Calculated properties

According to r²SCAN, TcAlGe (P4/nmm) has a crystallographic density D_x of 7.66 g/cc and an E_compound − E_competing phases of 34 meV/atom. At the GGA-PBEsol level, ordered Ga0.5Al0.5P0.5Sb0.5 (Pmm2) (uniaxial strain ε = -3.6% along [010]) shows a bulk modulus B_0 of 71 GPa.